Task: estimate the DFT-r2SCAN result for Li2FePd3O8 (#166).
Answer: energy of formation -1.10 eV/atom